{"formula": "TaMoAu2", "sg": "Pmmm", "xc": "MS1", "electronic DOS in a window of about ±0.2 eV centered on the Fermi energy [states/eV per atom]": 0.839, "average vF [10⁵ m/s]": 4.474}
{"formula": "C2H8N10", "sg": "P21/c", "xc": "r²SCAN+rVV10", "calculated Eg [eV]": 4.4}
{"formula": "(010)-oriented Li3AuS2 surface", "sg": "Ibam, #72", "case": "Li-terminated, with S beneath", "xc": "r2SCAN meta-GGA", "average surface stress (fxx + fyy)/2 (positive in tension) [N/m]": -0.1}
{"formula": "Cs2PbCd2S4", "sg": "C2/m, #12", "xc": "r²SCAN+rVV10", "average electron effective mass [m₀]": 0.55}
{"formula": "VCoCuAl", "sg": "F-43m, #216", "xc": "r2SCAN meta-GGA", "solar absorptance αs (opaque) [%]": 44, "T_vis of a 10 nm film [%]": 24, "interband ε2 averaged over 800–2500 nm": 45}
{"formula": "Ca3Cr2(SeO3)6", "sg": "R-3c, #167", "xc": "r²SCAN+U", "magnetization M [μB/atom]": 0.2}
{"formula": "Y6MgZn", "sg": "I4/mmm, #139", "xc": "r2SCAN meta-GGA", "Bader partial charge averaged over Mg sites [e]": -0.79, "Bader partial charge averaged over Zn sites [e]": -1.82}
{"formula": "Zr8AgAuIn2", "sg": "C2/m", "case": "+3% biaxial strain in the (001) plane", "xc": "HSE06 hybrid DFT", "calculated Eg [eV]": 0.0}
{"formula": "TiNb3N4", "sg": "Pm-3m", "xc": "r2SCAN meta-GGA", "C11 [GPa]": 665, "C12 [GPa]": 146, "C44 [GPa]": 99.2}
{"formula": "Ga5P4Sb", "sg": "R3m, #160", "xc": "DFT (PBEsol)", "lowest zone-centre optic mode frequency (negative when imaginary) [1/cm]": 40.16}
{"formula": "CuHgCdTe3", "sg": "C2/m", "case": "(104) surface", "xc": "r²SCAN+rVV10", "vacuum work function [eV]": 5.1}
{"formula": "Sc2MoB6", "sg": "P6/mmm, #191", "xc": "PET-OMAD-S (machine-learned potential)", "V/N [Å3/atom]": 9}
{"formula": "RhF3", "sg": "C2/c", "xc": "r2SCAN meta-GGA", "average electron effective mass [m₀]": 0.88}
{"formula": "Sn3BN5", "sg": "P21/m, #11", "xc": "r2SCAN meta-GGA", "magnetization M [μB/atom]": 0.0}
{"formula": "CaSnCl6", "sg": "C2/m", "xc": "r²SCAN+rVV10", "energy above the convex hull [meV per atom]": 20, "cohesive energy Ec [eV atom⁻¹]": 3.47, "ρ [g/cc]": 2.87, "formation energy with SOC [eV atom⁻¹]": -1.770}
{"formula": "Cs3Zr2P5S18", "sg": "Cc, #9", "xc": "r²SCAN+rVV10 shifted to the HSE06 gap", "static index of refraction (electronic only)": 2.19, "electronic part of the relative permittivity (εel)": 4.78, "refractive index at 589 nm": 2.30, "Δn(λ → ∞)": 0.114, "589 nm birefringence": 0.151, "Abbe no.": 12}
{"formula": "kieserite (MgSO4·H2O)", "xc": "r2SCAN meta-GGA", "C11 [GPa]": 144, "C12 [GPa]": 65.5, "C13 [GPa]": 31.2, "C22 [GPa]": 89.1, "C23 [GPa]": 26.8, "C33 [GPa]": 83.8}
{"formula": "Sc2SbSe", "sg": "Pmmn", "case": "(101) surface", "xc": "r2SCAN meta-GGA", "surface energy σ [J/m²]": 0.9}
{"formula": "Cd5ZnSe6", "sg": "P3m1, #156", "xc": "DFT (PBEsol)", "lowest zone-centre optic mode frequency (negative when imaginary) [1/cm]": 21.68, "mean κ_lat (T = 300 K) [W/mK]": 4.703, "phonon thermal conductivity perpendicular to the c-axis at 300 K [W/mK]": 4.748, "isotropic average of the lattice thermal conductivity tensor at 300 K in the absence of isotopic disorder [W/mK]": 4.787}
{"formula": "Bi10Mo3O24", "sg": "C2, #5", "case": "C_O center, Wyck. 4c, x/a = 0.18, y/b = 0.14, z/c = 0.84", "xc": "r²SCAN with HSE06 band edges", "remark": "further charges may be stable", "E_ZPL (electron capture, initial charge +3) [eV]": 2.01, "Franck–Condon relaxation energy on electron trapping by the +3 charge state [eV]": 1.85}
{"formula": "K3SmAc2Te6", "sg": "C2/m, #12", "xc": "r²SCAN+rVV10 shifted to the HSE06 gap", "refractive index at 589 nm at 34° to the c axis": 2.49, "refractive index at 589 nm for light polarized along b": 2.72, "refractive index at 589 nm for light polarized at 50° to a": 2.72}
{"formula": "Cs2CoS2F", "sg": "P-3m1, #164", "case": "+0.75% uniaxial strain parallel to [0001]", "xc": "HSE06 hybrid DFT", "calculated Eg [eV]": 2.2}
{"formula": "diiodine hexaoxide", "sg": "P-1, #2", "xc": "r²SCAN+rVV10 and r²SCAN", "Fröhlich coupling constant α for electrons": 2.18, "polaron binding energy for electrons [meV]": 132, "e⁻ polaron eff. mass [m₀]": 1.2, "hole polaron coupling constant (Froehlich alpha)": 4.73, "binding energy of the hole polaron [meV]": 303, "averaged LO-phonon energy ELO [meV]": 60}
{"formula": "Ca2Mg(PO4)2·2H2O", "sg": "P-1", "case": "F on O's site, site 2i at 0.07 0.95 0.28, in the growth that favours it most", "xc": "r²SCAN with HSE06 band edges", "formation energy (charge +1, Fermi level at VBM) [eV]": -1.96, "formation energy (charge -1, Fermi level at VBM) [eV]": 6.82}
{"formula": "Y7InO12", "sg": "Pm, #6", "xc": "r2SCAN meta-GGA", "average electron effective mass [m₀]": 0.91}
{"formula": "Mg8In2Sb", "sg": "C2/m, #12", "xc": "r2SCAN meta-GGA", "calculated band gap in the presence of spin-orbit coupling [eV]": 0.00}
{"formula": "CuCo4FeSe8", "sg": "F-43m, #216", "xc": "r2SCAN meta-GGA", "Cu 3d electron count per atom (filled states)": 9.7, "DOS-weighted average of E − E_VBM over occupied Cu 3d states [eV]": -2.39, "Co 3d electron count per atom (filled states)": 7.7, "DOS-weighted average of E − E_VBM over occupied Co 3d states [eV]": -1.66, "Fe 3d electron count per atom (filled states)": 6.4, "DOS-weighted average of E − E_VBM over occupied Fe 3d states [eV]": -3.59}
{"formula": "CsCdInTe3", "sg": "C2/c, #15", "xc": "r²SCAN+D3", "E_f [eV atom⁻¹]": -0.8}
{"formula": "Ta2C on β-Ga2O3(010)", "xc": "r2SCAN meta-GGA", "γ_int [J/m²]": 1.21}
{"formula": "lithium chromate", "sg": "Pmn21, #31", "measured": "Li2CrO4 (R-3): formation enthalpy = -331.9 kcal/mol, or -2.056 eV/atom (298 K)", "xc": "r2SCAN meta-GGA", "E_f [eV atom⁻¹]": -2.1}
{"formula": "PdAlTe2", "sg": "R3m", "xc": "r²SCAN+rVV10", "ε1 at 633 nm": 3.1, "absorptive part ε2 of the complex permittivity for 633 nm light": 5.6}
{"formula": "(100)-oriented B2NP surface", "sg": "Pmn21, #31", "case": "10.0 Å thick film", "xc": "HSE06 hybrid DFT", "surface energy σ [J/m²]": 0.0}